Calculated properties

DFT (r2SCAN) run on Mg2Pd2Ga3 intermetallic (C2/m) finished: superconducting temperature at other mu star (0.10) = 0.58 K, superconducting temperature at other mu star (0.16) = 0.00 K
DFT (r2SCAN) run on barium palladium phosphide (BaPd2P4) (I4/mmm) finished: superconducting temperature at other mu star (0.10) = 0.44 K, superconducting temperature at other mu star (0.16) = 0.00 K
DFT (r2SCAN) run on yttrium nickel germanide (YNiGe2) (Cmcm) finished: superconducting temperature at other mu star (0.10) = 2.0 K, superconducting temperature at other mu star (0.16) = 0.62 K
DFT (r2SCAN) run on titanium vanadium gallium carbide (TiV3Ga2C2) (P3m1) finished: superconducting temperature at other mu star (0.10) = 0.00 K, superconducting temperature at other mu star (0.16) = 0.00 K
PBEsol+SOC run on strontium gold indium germanide (SrAuIn2Ge) (I4mm) finished: superconducting temperature at other mu star (0.10) = 0.00 K, superconducting temperature at other mu star (0.16) = 0.00 K
DFT (r2SCAN) run on Sc2AsSe (P63/mmc) finished: superconducting temperature at other mu star (0.10) = 0.00 K, superconducting temperature at other mu star (0.16) = 0.00 K
PBEsol+SOC run on indium telluride (In3Te4) (R-3m) finished: superconducting temperature at other mu star (0.10) = 0.39 K, superconducting temperature at other mu star (0.16) = 0.00 K
DFT (r2SCAN) run on ordered W0.75Mo0.25 (P4/mmm) finished: superconducting temperature at other mu star (0.10) = 0.10 K, superconducting temperature at other mu star (0.16) = 0.00 K
DFT (r2SCAN) run on Y2BiSb (R-3m) finished: superconducting temperature at other mu star (0.10) = 0.00 K, superconducting temperature at other mu star (0.16) = 0.00 K
DFT (r2SCAN) run on SrAuIn3 intermetallic (I4mm) finished: superconducting temperature at other mu star (0.10) = 0.58 K, superconducting temperature at other mu star (0.16) = 0.12 K
DFT (r2SCAN) run on HfZr5 intermetallic (P6/mmm) finished: superconducting temperature at other mu star (0.10) = 1.3 K, superconducting temperature at other mu star (0.16) = 0.31 K
DFT (r2SCAN) run on PtZn3 intermetallic (I4/mmm) finished: superconducting temperature at other mu star (0.10) = 0.28 K, superconducting temperature at other mu star (0.16) = 0.00 K
DFT (r2SCAN) run on zirconium copper germanide (ZrCuGe) (Pnma) finished: superconducting temperature at other mu star (0.10) = 0.00 K, superconducting temperature at other mu star (0.16) = 0.00 K
DFT (r2SCAN) run on Zr5Si4 (P41212) finished: superconducting temperature at other mu star (0.10) = 0.53 K, superconducting temperature at other mu star (0.16) = 0.00 K
PBEsol+SOC run on Ca2NiPt2 intermetallic (Immm) finished: superconducting temperature at other mu star (0.10) = 0.00 K, superconducting temperature at other mu star (0.16) = 0.00 K
PBEsol+SOC run on ThHg2 intermetallic (P63/mmc) finished: superconducting temperature at other mu star (0.10) = 0.00 K, superconducting temperature at other mu star (0.16) = 0.00 K